formula	space group	theory	result
rhombohedral Sc8As3PS3	R-3m	r²SCAN	unscreened plasma energy of the conduction electrons 2.91 eV; lowest principal unscreened plasma frequency 2.81 eV; lowest plasmon excitation energy 18.01 eV; solar absorptance at zero transmittance 57 %; T_vis of a 10 nm film 51 %; hyperbolic bandwidth 0.00 eV
trigonal SrPt2ZnSi2	P-3m1	r²SCAN	unscreened plasma energy of the conduction electrons 6.01 eV; lowest principal unscreened plasma frequency 1.30 eV; lowest plasmon excitation energy 15.49 eV; plasmonic quality factor −ε1/ε2 at 633 nm 0.32; solar absorptance at zero transmittance 38 %
Ba3Ag2Ga9	Immm	r²SCAN	unscreened plasma energy of the conduction electrons 3.25 eV; lowest principal unscreened plasma frequency 2.82 eV; lowest plasmon excitation energy 11.49 eV; plasmonic quality factor −ε1/ε2 at 633 nm 0.10; solar absorptance at zero transmittance 39 %; T_vis of a 10 nm film 18 %
Ag2Au3Sn2	C2/m	r²SCAN	unscreened plasma energy of the conduction electrons 6.13 eV; lowest principal unscreened plasma frequency 5.62 eV; lowest plasmon excitation energy 9.29 eV; plasmonic quality factor −ε1/ε2 at 633 nm 0.68; solar absorptance at zero transmittance 26 %; T_vis of a 10 nm film 20 %
La5Y2In	Fmm2	r²SCAN	unscreened plasma energy of the conduction electrons 1.94 eV; lowest principal unscreened plasma frequency 1.61 eV; lowest plasmon excitation energy 10.96 eV; plasmonic quality factor −ε1/ε2 at 633 nm 0.44; solar absorptance at zero transmittance 34 %; T_vis of a 10 nm film 21 %
tetragonal Cr3RuRh2	P4/mmm	r²SCAN	unscreened plasma energy of the conduction electrons 4.91 eV; lowest principal unscreened plasma frequency 4.48 eV; lowest plasmon excitation energy 10.75 eV; plasmonic quality factor −ε1/ε2 at 633 nm 0.66; solar absorptance at zero transmittance 30 %; T_vis of a 10 nm film 20 %
trigonal Zr6C2N	P-31m	r²SCAN	unscreened plasma energy of the conduction electrons 3.21 eV; lowest principal unscreened plasma frequency 2.74 eV; lowest plasmon excitation energy 16.51 eV; solar absorptance at zero transmittance 53 %; T_vis of a 10 nm film 38 %; hyperbolic bandwidth 0.00 eV
rhombohedral SbAs (antimony arsenide)	R3m	r2SCAN+rVV10	unscreened plasma energy of the conduction electrons 2.26 eV; lowest plasmon excitation energy 17.10 eV; solar absorptance at zero transmittance 36 %; T_vis of a 10 nm film 10 %; hyperbolic bandwidth 0.00 eV; average interband dielectric loss factor ε″ over the 800–2500 nm band 49
orthorhombic SrBi2F11	Ibam	r²SCAN	unscreened plasma energy of the conduction electrons 1.47 eV; lowest principal unscreened plasma frequency 0.23 eV; lowest plasmon excitation energy 1.40 eV; interband threshold energy Eib 0.67 eV; extent of the optically clear region above the plasmon energy 3.83 eV; solar absorptance at zero transmittance 86 %
tetragonal BaCuAgAs2	I-4m2	r²SCAN	unscreened plasma energy of the conduction electrons 2.63 eV; lowest principal unscreened plasma frequency 2.55 eV; lowest plasmon excitation energy 12.73 eV; solar absorptance at zero transmittance 56 %; hyperbolic bandwidth 0.00 eV
tetragonal SrCaAg	I4mm	r²SCAN	unscreened plasma energy of the conduction electrons 4.35 eV; plasmonic quality factor −ε1/ε2 at 633 nm 1.9; solar absorptance at zero transmittance 31 %; T_vis of a 10 nm film 61 %; hyperbolic bandwidth 0.00 eV
tetragonal Mg2NiCu5	P4/mmm	r²SCAN	unscreened plasma energy of the conduction electrons 6.99 eV; lowest principal unscreened plasma frequency 6.90 eV; lowest plasmon excitation energy 10.39 eV; plasmonic quality factor −ε1/ε2 at 633 nm 1.3; solar absorptance at zero transmittance 25 %; T_vis of a 10 nm film 35 %
tetragonal AgAu5Zn	P4/mmm	r²SCAN	unscreened plasma energy of the conduction electrons 7.37 eV; lowest principal unscreened plasma frequency 7.09 eV; plasmonic quality factor −ε1/ε2 at 633 nm 4.1; solar absorptance at zero transmittance 17 %; T_vis of a 10 nm film 51 %; hyperbolic bandwidth 0.00 eV
orthorhombic ZnInGa6	Pmm2	r²SCAN	unscreened plasma energy of the conduction electrons 8.33 eV; lowest principal unscreened plasma frequency 5.18 eV; lowest plasmon excitation energy 12.75 eV; plasmonic quality factor −ε1/ε2 at 633 nm 1.4; solar absorptance at zero transmittance 28 %
Y3Sb2S	Immm	r2SCAN+rVV10	unscreened plasma energy of the conduction electrons 3.87 eV; lowest principal unscreened plasma frequency 3.60 eV; lowest plasmon excitation energy 1.13 eV; extent of the optically clear region above the plasmon energy 0.00 eV; solar absorptance at zero transmittance 62 %; T_vis of a 10 nm film 43 %
cubic MgAg2Au	F-43m	r²SCAN	unscreened plasma energy of the conduction electrons 8.54 eV; plasmonic quality factor −ε1/ε2 at 633 nm 6.0; solar absorptance at zero transmittance 13 %; T_vis of a 10 nm film 51 %; average interband dielectric loss factor ε″ over the 800–2500 nm band 27
tetragonal Mg2InAl	P4/mmm	r²SCAN	unscreened plasma energy of the conduction electrons 9.09 eV; lowest principal unscreened plasma frequency 8.19 eV; lowest plasmon excitation energy 12.27 eV; plasmonic quality factor −ε1/ε2 at 633 nm 1.0; solar absorptance at zero transmittance 17 %; T_vis of a 10 nm film 11 %
orthorhombic Ca2Au3Ge	Pmm2	r²SCAN	unscreened plasma energy of the conduction electrons 4.96 eV; lowest principal unscreened plasma frequency 4.61 eV; lowest plasmon excitation energy 10.90 eV; plasmonic quality factor −ε1/ε2 at 633 nm 0.05; solar absorptance at zero transmittance 39 %
orthorhombic TiPd6Au2	Fmmm	r²SCAN	unscreened plasma energy of the conduction electrons 4.88 eV; lowest principal unscreened plasma frequency 4.34 eV; plasmonic quality factor −ε1/ε2 at 633 nm 0.15; solar absorptance at zero transmittance 35 %; T_vis of a 10 nm film 15 %; hyperbolic bandwidth 0.00 eV
tetragonal MnNi6Ge	P4/mmm	r²SCAN	unscreened plasma energy of the conduction electrons 4.64 eV; plasmonic quality factor −ε1/ε2 at 633 nm 0.24; solar absorptance at zero transmittance 36 %; T_vis of a 10 nm film 18 %; average interband dielectric loss factor ε″ over the 800–2500 nm band 39
BaAu2Si	Pm	r²SCAN	unscreened plasma energy of the conduction electrons 2.95 eV; lowest principal unscreened plasma frequency 1.03 eV; lowest plasmon excitation energy 9.22 eV; solar absorptance at zero transmittance 54 %; T_vis of a 10 nm film 36 %; hyperbolic bandwidth 0.00 eV
orthorhombic BaTe3 (barium tritelluride)	Pmma	r2SCAN+rVV10	unscreened plasma energy of the conduction electrons 1.83 eV; lowest principal unscreened plasma frequency 0.19 eV; lowest plasmon excitation energy 12.82 eV; plasmonic quality factor −ε1/ε2 at 633 nm 0.08; solar absorptance at zero transmittance 54 %; T_vis of a 10 nm film 50 %
hexagonal Y3AuAl3Ge2	P-62m	r²SCAN	unscreened plasma energy of the conduction electrons 3.28 eV; lowest principal unscreened plasma frequency 2.43 eV; lowest plasmon excitation energy 14.96 eV; solar absorptance at zero transmittance 45 %; T_vis of a 10 nm film 21 %; hyperbolic bandwidth 0.00 eV
monoclinic Y6AsTe5	C2/m	r2SCAN+rVV10	unscreened plasma energy of the conduction electrons 2.95 eV; lowest principal unscreened plasma frequency 2.58 eV; lowest plasmon excitation energy 16.07 eV; plasmonic quality factor −ε1/ε2 at 633 nm 0.01; solar absorptance at zero transmittance 54 %; T_vis of a 10 nm film 71 %